First-principles data

At the DFT (PBEsol) level, monoclinic copper aluminum disulfide (CuAlS2) in C2, #5 shows a lowest optical phonon at the zone centre (negative if imaginary) of 47.61 cm⁻¹, a mean Grüneisen parameter at 300 K of 0.054, a heat capacity at constant pressure at 300 K of 86.68 J/(mol K) and an entropy at 298.15 K of 118.60 J/(mol K).

According to r²SCAN+U, triclinic As1 Bi1 Co1 O5 in P1̄, #2 has a vibrational entropy (50 K) of 16.8 J/(mol K), a vibrational entropy (100 K) of 51.2 J/(mol K), a vibrational entropy (200 K) of 119.2 J/(mol K), a vibrational entropy (298 K) of 175.2 J/(mol K), a vibrational entropy (600 K) of 294.4 J/(mol K) and a vibrational entropy (1000 K) of 391.2 J/(mol K).

According to r2SCAN meta-GGA, tetragonal Ag4 Te1 in I4/m, #87 has an energy above hull of 98 meV/atom, a cohesive energy of 2.71 eV/atom, a states at Fermi level of 0.14 per eV per atom, an unenhanced Sommerfeld coefficient of 1.70 mJ/(mol K²), a density of 9.37 g/cm³ and a formation energy with spin-orbit coupling of 0.040 eV/atom.

At the PBEsol+DMFT level, triclinic Ni1 Pd2 in P1̄, #2 shows an electronic heat capacity coefficient γ of 35.07 mJ/(mol K²).